Task: estimate the r2SCAN+DMFT at 600 K with a fixed double counting, paramagnetic result for MnMo in Pm-3m (double counting: fixed, bands: r2scan, kelvin: 600).
Answer: paramagnet's gap by DMFT 0.0 eV, mass enhancement by DMFT 1.44, electronic heat capacity coefficient γ by DMFT, per formula unit 9.5 mJ/(mol K²), paramagnet's largest lasting local moment along one axis by DMFT 0.62 μB and largest instantaneous local moment along one axis by DMFT 1.96 μB

Q: What does PBEsol+DMFT at 600 K with J = 0.3 eV and a fixed double counting, paramagnetic give for L10 NiPd in P4/mmm (j: 0.3, double counting: fixed, bands: pbesol, kelvin: 600)?
A: The paramagnet's gap by DMFT is 0.0 eV, the mass enhancement by DMFT is 2.23, the electronic heat capacity coefficient γ by DMFT, per formula unit is 28.8 mJ/(mol K²), the paramagnet's largest lasting local moment along one axis by DMFT is 0.50 μB and the largest instantaneous local moment along one axis by DMFT is 1.03 μB.